DFT results

formula, space group, functional, absorption of a small sphere in water (400 to 700 nm) [μm²/μm³], absorption of a small sphere in water (700 to 1350 nm) [μm²/μm³]
Ba2NiAu, No. 38, r²SCAN, 25, 6.9
SrAgAu2In, No. 119, r²SCAN, 33, 4.8
ScRu4Ga3, No. 47, r²SCAN, 15, 7.9
Sc3Au4Ge2Si2, No. 71, r²SCAN, 11, 4.4
Y8Bi3Te4Se, No. 166, r²SCAN+rVV10, 14, 16
RuCu2Al3, No. 123, r²SCAN, 16, 5.4
BaNiSi, No. 198, r²SCAN, 20, 5.2
Lu2In, No. 194, r²SCAN, 21, 4.1
MgPd2Pt4, C2/m, r²SCAN, 13, 2.7
ordered Ba0.5Ca0.5RhSi, No. 99, r²SCAN+rVV10, 22, 7.2
TiNbIn, No. 194, r²SCAN, 13, 4.3
potassium graphite (KC8), -, r²SCAN, 33, 7.2
black P, No. 64, r²SCAN+rVV10, 4.0, 0.71
BaPt3P, No. 129, r²SCAN, 16, 5.5
La4CO2S, No. 10, r²SCAN, 22, 21
NbV3W4, No. 123, r²SCAN, 11, 4.5
Zr5ZnSi3, P63/mcm, r²SCAN, 14, 5.8
Rh3SbTe, Pmc21, r²SCAN, 15, 4.5
ScZrAu6, Pmm2, r²SCAN, 18, 6.0
BiPdSe, No. 198, r²SCAN, 13, 5.3
ThAsS, P4/nmm, r²SCAN, 19, 6.6
BaGaAl, No. 5, r²SCAN, 13, 5.8
BaNi2Ge2, No. 63, r²SCAN, 21, 6.4
Ta3WRu2, No. 74, r²SCAN, 8.4, 3.3